{"formula": "MgFeGa2", "sg": "Pnma", "xc": "DFT-r2SCAN", "cell volume (Z = 4) [Å³]": 253.0, "volume per atom [Å³]": 15.81}
{"formula": "Cs2NaVCl6", "sg": "Fm-3m", "xc": "DFT (LDA)", "cell volume (Z = 4) [Å³]": 994.2}
{"formula": "V2Pd3Au3", "sg": "Fmmm", "xc": "MACE-MPA-0 (machine-learned potential)", "cell volume [Å³]": 517.9, "number of atoms in the cell": 32}
{"formula": "Ti2VCuN", "sg": "P4/mmm", "xc": "DFT-r2SCAN", "cell volume [Å³]": 64.65, "number of atoms in the cell": 5}
{"formula": "YIn2AlN4", "sg": "Cmmm", "xc": "DFT (LDA)", "cell volume (16 atoms) [Å³]": 185.5, "volume per atom [Å³]": 11.60}
{"formula": "Rb4K4Ag4As3P", "sg": "Cm", "xc": "DFT-HSE06", "cell volume [Å³]": 1013, "number of atoms in the cell": 32, "volume per atom [Å³]": 31.65}
{"formula": "In2SnTe", "sg": "I-42d", "xc": "r2SCANh", "cell volume [Å³]": 578.7, "number of atoms in the cell": 16}
{"formula": "Ti2WSn", "sg": "Cmcm", "xc": "PET-OMat-S (machine-learned potential)", "cell volume [Å³]": 277.6, "number of formula units Z": 4}
{"formula": "Sn3PbGe4Si4", "sg": "Cm", "xc": "DFT-PBEsol", "cell volume (24 atoms) [Å³]": 617.6, "volume per atom [Å³]": 25.74}
{"formula": "Li4H(NH2)3", "sg": "P1", "xc": "DFT-HSE06", "cell volume (Z = 1) [Å³]": 118.2, "volume per atom [Å³]": 8.440}
{"formula": "Ba3(BO3)(PO4)", "sg": "P6_3mc", "xc": "DFT-r2SCAN", "cell volume [Å³]": 388.6, "number of atoms in the cell": 24}
{"formula": "LiSr2AuO4", "sg": "P4/mmm", "xc": "vdW-DF-C09", "cell volume (Z = 1) [Å³]": 110.8}
{"formula": "TiPtAl2", "sg": "P4/mmm", "xc": "DFT-r2SCAN", "cell volume [Å³]": 60.90, "number of formula units Z": 1}
{"formula": "Cd2Bi2O7", "sg": "C2/m", "xc": "PET-MAD-S 1.6 (machine-learned potential)", "cell volume [Å³]": 365.0, "number of atoms in the cell": 22}
{"formula": "K2CuVS4", "sg": "Fddd", "xc": "DFT-r2SCAN", "cell volume [Å³]": 1586, "number of atoms in the cell": 64}
{"formula": "TaMoSi", "sg": "P-62m", "xc": "DFT-r2SCAN", "cell volume (Z = 3) [Å³]": 137.1, "volume per atom [Å³]": 15.23}